First-principles data

YHf (space group P-6m2); r²SCAN; average interband ε₂ between 800 and 2500 nm 29
orthorhombic NbNiPd (space group Cmcm); r²SCAN; average interband ε₂ between 800 and 2500 nm 38
orthorhombic BaSn (space group Cmcm); r²SCAN; average interband ε₂ between 800 and 2500 nm 8.6
YHf2Cu4Si4 (space group Immm); r²SCAN; average interband ε₂ between 800 and 2500 nm 22
orthorhombic Er3Ag3Ga8 (space group Immm); r²SCAN; average interband ε₂ between 800 and 2500 nm 39
YMgZr2Ir4 (space group R-3m); r²SCAN; average interband ε₂ between 800 and 2500 nm 36
hexagonal Y3IrAg2In3 (space group P-62m); r²SCAN; average interband ε₂ between 800 and 2500 nm 30
tetragonal TmFe2Si2 (space group I4/mmm); r²SCAN; average interband ε₂ between 800 and 2500 nm 27
rhombohedral Y3Pd8Ag (space group R3m); r²SCAN; average interband ε₂ between 800 and 2500 nm 45
CaScSb (space group I4/mmm); r2SCAN+rVV10; average interband ε₂ between 800 and 2500 nm 8.2
monoclinic Cu3Au2Zn2 (space group C2/m); r²SCAN; average interband ε₂ between 800 and 2500 nm 38
tetragonal Zr3Fe2Ir (space group P4/mmm); r²SCAN; average interband ε₂ between 800 and 2500 nm 36
La3Rh4Si2 (space group C2/m); r²SCAN; average interband ε₂ between 800 and 2500 nm 31
Y3ScMg12 (space group P4/mmm); r²SCAN; average interband ε₂ between 800 and 2500 nm 32
orthorhombic Pd3AuIn (space group Cmcm); r²SCAN; average interband ε₂ between 800 and 2500 nm 28
tetragonal MgPd12Al3 (space group P4/mmm); r²SCAN; average interband ε₂ between 800 and 2500 nm 32
monoclinic Sr2In2Bi2P (space group C2/m); r2SCAN+rVV10; average interband ε₂ between 800 and 2500 nm 17
tetragonal MgIr4Si6 (space group I-42m); r²SCAN; average interband ε₂ between 800 and 2500 nm 13
orthorhombic Mo2Pd3Pt (space group Pmm2); r²SCAN; average interband ε₂ between 800 and 2500 nm 46
hexagonal LaNi3Pt2 (space group P6/mmm); r²SCAN; average interband ε₂ between 800 and 2500 nm 42
rhombohedral Ti2Rh2In3 (space group R-3m); r²SCAN; average interband ε₂ between 800 and 2500 nm 24
orthorhombic Pd6Cu5Sb (space group Cmmm); r²SCAN; average interband ε₂ between 800 and 2500 nm 36
monoclinic Ba2PdAg (space group P2_1/m); r²SCAN; average interband ε₂ between 800 and 2500 nm 13
TaVP (space group P-62m); r²SCAN; average interband ε₂ between 800 and 2500 nm 42
orthorhombic Y2ZnSnGe (space group Pmmn); r²SCAN; average interband ε₂ between 800 and 2500 nm 23
rhombohedral LaAgAl4Ge2 (space group R-3m); r²SCAN; average interband ε₂ between 800 and 2500 nm 18
hexagonal YWGe3 (space group P6_3/mmc); r²SCAN; average interband ε₂ between 800 and 2500 nm 32
hexagonal Ta2CAs (space group P6_3/mmc); r²SCAN; average interband ε₂ between 800 and 2500 nm 27
Sc8RuCu2 (space group C2/m); r²SCAN; average interband ε₂ between 800 and 2500 nm 35
Mg5NiPd2In2 (space group P4/mbm); r²SCAN; average interband ε₂ between 800 and 2500 nm 57
Rh5Ir4 (space group I4/mmm); r²SCAN; average interband ε₂ between 800 and 2500 nm 71
tetragonal La2Zn4InSi3 (space group P-4m2); r²SCAN; average interband ε₂ between 800 and 2500 nm 38